| compound | symmetry | system | method | result | experimental value |
|---|---|---|---|---|---|
| tantalum boride (Ta₃B₂) | P4/mbm | (101) face, film thickness 4.3 Å | HSE06 | theoretical band gap E_g 0.00 eV | - |
| nickel cobalt sulfide (Ni₂CoS₆) | Pbca | double counting: fixed, bands: r2scan, kelvin: 600 | r2SCAN+DMFT at 600 K with a fixed double counting | magnetic-ion contribution to the states at the poorer edge of the DMFT gap (0 if there is no gap or a wide band sets it) 0.00 % | - |
| calcium bismuth vanadium oxide (Ca₂BiVO₆) | Cmc2₁ | N_O, at (0, 0.05, 0.32), Wyckoff 4a | r2SCAN with HSE06 band edges | emission linewidth at 300 K for electron capture by the 0 charge state 0.68 eV | - |
| Ir₃Sc₃Ge₂B | P-62m | - | r²SCAN | maximum ρλ over the transport axes 78.5 ×10⁻¹⁶ Ω m² | - |
| pyrite-type SnO2 | Pa-3 | - | HSE06 | theoretical band gap E_g 2.67 eV | SnO2 (P42/mnm): band gap 3.6 eV (bulk) |
| LiSi2N3 | Cmc21 | - | r²SCAN | NLO coefficient d_powder 0.97 pm/V; d_max for E(2ω) ∥ E(ω) 1.52 pm/V; Miller's ratio 0.035 pm/V | - |
| intermetallic BaMgAu₂Sn | I-4m2 | - | r²SCAN | ratio of absorption cross-section to particle volume for a small sphere suspended in water at wavelengths of 400 to 700 nm 20 μm²/μm³; ratio of absorption cross-section to particle volume for a small sphere suspended in water at wavelengths of 700 to 1350 nm 5.3 μm²/μm³ | - |
| D019 PtCo₃(0001) | P6₃/mmc | film thickness 6.1 Å | r2SCAN+rVV10 | largest local magnetic moment (spin contribution) 2.076 μB | - |